DFT results

compound & space group & theory & result \\
\hline
Tl$_4$AgNb$_3$O$_{14}$ & #166 & DFT (r2SCAN) & unit cell volume (hexagonal axes) 873.8 Å³; number of formula units Z 3 \\
Pb$_2$CdSnTe$_4$ & #160 & SevenNet-l3i5 (machine-learned potential) & volume of the unit cell (hexagonal axes, Z = 3) 793.7 Å³ \\
anti-Ruddlesden-Popper Sr$_4$Sb$_2$O & #139 & DFT-PBEsol & cell volume 417.3 Å³; number of formula units Z 2 \\
Ca$_2$TiSe$_4$ & #65 & SevenNet-l3i5 (machine-learned potential) & unit cell volume (Z = 2) 390.6 Å³ \\
Co$_4$SiO$_8$ & #216 & r2SCAN+U & conventional cell volume 484.1 Å³; number of formula units Z 4 \\
Ag$_2$CdGeS$_2$Se$_2$ & #42 & PET-OMat-S (machine-learned potential) & volume of the conventional unit cell (Z = 4) 812.8 Å³; volume per atom 25.40 Å³ \\
Ni$_4$Zn$_3$Si$_3$ & #6 & SevenNet-0 (machine-learned potential) & unit-cell volume (Z = 1) 129.1 Å³ \\
MgZnS2 & F-43m & hybrid DFT (HSE06) & conventional cell volume (64 atoms) 1367 Å³; volume per atom 21.36 Å³ \\
LiSrP & #194 & DFT (r2SCAN) & unit-cell volume 133.3 Å³; number of atoms in the cell 6 \\
Rb2Na2SeTe & P4mm & DFT (LDA) & unit-cell volume (6 atoms) 189.2 Å³ \\
Ta$_3$VSe$_{10}$ & #38 & PET-MAD-S 1.6 (machine-learned potential) & volume of the unit cell 891.5 Å³; number of formula units Z 2 \\
Cs$_3$Tl$_3$CrBr$_8$ & #12 & r2SCAN+U+rVV10 & unit cell volume 1246 Å³; number of formula units Z 2 \\
Pt$_3$Ag & #65 & PET-MAD-S 1.6 (machine-learned potential) & unit cell volume (8 atoms) 125.8 Å³ \\
ZnIn2SnO6 & R3 & r2SCAN+rVV10 & volume of the conventional unit cell (hexagonal axes) 357.6 Å³; number of atoms in the cell 30 \\
GaAlSb$_2$ & #122 & r2SCAN+rVV10 & volume of the unit cell 461.3 Å³; number of formula units Z 4 \\
Ba$_2$BiAlO$_6$ & #164 & DFT (r2SCAN) & unit cell volume 417.0 Å³; number of atoms in the cell 30; volume per atom 13.90 Å³ \\
RuV$_2$O$_5$ & #9 & r2SCAN+U & volume of the unit cell 325.4 Å³; number of formula units Z 4; volume per atom 10.17 Å³ \\
HgBe$_3$S$_2$Se$_2$ & #35 & HISS & unit cell volume 290.9 Å³; number of atoms in the cell 16 \\
Nb$_2$Tl & #139 & DFT-PBEsol & volume of the unit cell 114.8 Å³; number of atoms in the cell 6 \\
NiAg2Zn & P4/mmm & DFT (r2SCAN) & volume of the conventional unit cell (4 atoms) 58.12 Å³; volume per atom 14.53 Å³ \\
Pb$_2$Mg$_2$S$_3$Se & #166 & hybrid DFT (HSE06) & volume of the unit cell (hexagonal axes) 541.5 Å³; number of formula units Z 3 \\
Sn5S4Se & I4/mmm & DFT-PBEsol & unit-cell volume (20 atoms) 482.9 Å³ \\
CsAgBr3 & C2221 & DFT (r2SCAN) & cell volume V 1337 Å³; number of atoms in the cell 40; volume per atom 33.42 Å³ \\
cubic SrSnO3 & Pm-3m & rigid-ion Morse (force field) & cell volume 67.32 Å³; number of atoms in the cell 5 \\